* tetragonal SrPtSn<sub>2</sub>Ge in I4mm: r²SCAN position of the reflectivity dip 690 nm, dip reflectivity R<sub>dip</sub> 53 %
* tetragonal Sr<sub>3</sub>Au<sub>2</sub>In in P4/mmm: r²SCAN position of the reflectivity dip 440 nm, dip reflectivity R<sub>dip</sub> 35 %